Simulation summary

a-Sb22Ge19Se59 | r2SCAN+D3 (remark: a learned potential made the glass) | calculated gap without tail states: 1.573 eV
Al4PAsSb2 (#156) | r2SCAN+D3(BJ)-ATM | hole mass (harmonic mean over directions): 0.291 m_e
La5PdTe4 (I4/mmm) | r2SCAN+rVV10 | mean interband ε2 from 800 to 2500 nm: 17
LiNpNSe (R-3m) | r²SCAN | field gradient Vzz (Li): 0.025 ×10²¹ V/m² | field gradient's asymmetry (Li): 0.00 | quadrupole coupling size (Li): 0.024 MHz | highest NQR line (Li): 0.012 MHz | field gradient Vzz (N): -0.017 ×10²¹ V/m² | field gradient's asymmetry (N): 0.00
La8FeGa2 (#2) | r2SCAN+rVV10+SOC | density of states within about 0.4 eV of the Fermi level: 0.906 states/eV per atom
C15 LaNi2 (#227), dilute Fe impurity | r²SCAN (remark: it replaces Ni) | heat of solution at saturation: 0.59 eV | change of volume: 4.1 Å³ per solute atom | solute moment: 2.8 μB
Ba4Mg (#12) | r2SCAN+rVV10 | calculated band gap: 0.00 eV
SrAl2Se4 (Cccm), N on Se's site, site 8l at 0.24 0.92 0, in the growth that favours it most | r2SCAN+rVV10 with HSE06 band edges | formation energy with Fermi level at valence band top (charge +2): 2.86 eV | formation energy with Fermi level at valence band top (charge +1): 2.80 eV | formation energy with Fermi level at valence band top (charge 0): 3.42 eV | formation energy with Fermi level at valence band top (charge -1): 4.27 eV